- F7 Mn2 (space group P2₁, monoclinic): r2SCAN+U (remark: the magnetic order is undecided) total spin moment per formula unit 7.00 μB
- Cl1 H4 P1 (space group P4/nmm, tetragonal): r2SCAN+D4 net magnetic moment 0.00 μB/formula unit
- Cu1 F6 Hf1 (space group P3̄, trigonal): optB88-vdW (remark: another spin order may be lower) M_tot 1.00 μB per formula unit
- Ag1 As4 Ca2 Cd3 (space group P6̄m2, hexagonal): r2SCAN magnetic moment 0.00 μB/formula unit